Calculated properties

When Ca2Au2Zn (Immm) is calculated with r2SCAN, the DOS at EF is 0.40 per eV per atom.
When CrO(PO4) (P-1) is calculated with r2SCAN+U+rVV10, the Curie transition temperature is 54 K, the mean-field critical temperature is 134 K, the Curie–Weiss temperature is 134 K and the total magnon bandwidth W_mag is 66 meV.
When RbLaHgSe3 (Cmcm) is calculated with r2SCAN+rVV10, the electron effective mass along the a axis is 0.22 m0, the c-axis electron effective mass is 0.26 m0 and the electron effective mass along [010] is 0.39 m0.
When C6Cl4O6Ru2 (C2/m) (at 2 GPa) is calculated with DD-RSH-CAM, the calculated band gap is 5.8 eV.
We ran r2SCAN on ThAu2In (Fm-3m) and found that its mass per unit volume is 13.49 g/cm3, its energy above the convex hull of competing phases is -40 meV per atom, its cohesive energy per atom is 4.49 eV/atom and its N(EF) is 0.48 per eV per atom.
We ran r2SCAN on the 237Np Mössbauer spectrum of Rb3U2NpO9 (P-3m1) and found that its Np isomer shift relative to NpAl2 is -36 mm/s.
When Sr2AlGe (Amm2) is calculated with r2SCAN, the hyperbolic bandwidth is 0.34 eV and the mean imaginary part of the interband dielectric function from 800 to 2500 nm is 8.7.
When Mg2IrAu (Fm-3m) is calculated with r2SCAN, the plasma energy is 6.56 eV, the r.m.s. Fermi speed is 8.03 ×10⁵ m/s and the ρλ is 10.2 ×10⁻¹⁶ Ω m².
We ran r2SCAN on amorphous Co75Zr17W8 (remark: a learned potential made the glass) and found that its mass density ρm is 9.394 g/cm3, its mean coordination number ⟨r⟩ is 12.51, its mean bond distance is 2.653 Å and its ΔE_form is 0.037 eV/atom.
When CsTaI6 (C2/c) is calculated with an optimally tuned hybrid with spin-orbit coupling, the calculated band gap is 1.9 eV.
When CsHgTlCl6 (P312) (+3% uniaxial strain along [11-20]) is calculated with r2SCAN (remark: doubtful), the hole effective mass (harmonic mean over directions) is 7.351 m0.
When a Dy/CdS(10-10) Schottky contact is calculated with r2SCAN with HSE06 band edges (remark: this method failed a lab check: a barrier's change between two contacts on one III–V crystal; this method failed a lab check: a barrier's change between two nitrides or other such compounds on Si or Ge; 4f levels left out), the electron Schottky barrier is 0.16 eV and the hole Schottky barrier is 2.01 eV.